Ca₃Bi₂Ge₃O₁₂ (Ia3̄d); Boltzmann equation in r2SCAN; share of the lattice thermal conductivity that is tunnelling between modes at 300 K by the Boltzmann equation in r2SCAN 52.72 %; ratio of the best direction's lattice thermal conductivity to the worst's at 300 K by the Boltzmann equation in r2SCAN 1.00; lattice thermal conductivity in its worst direction at 300 K by the Boltzmann equation in r2SCAN 1.59 W/(m K); mean width of the phonons, as a share of their frequency, in r2SCAN at 300 K 4.6 %; mean lattice thermal conductivity at 300 K by the Boltzmann equation in r2SCAN 1.59 W/(m K)